Calculations on a random solid solution of Cu2HgGe0.6Sn0.4S4 (I-42m) with HSE06 yield a calculated band-gap bowing of 0.05 eV.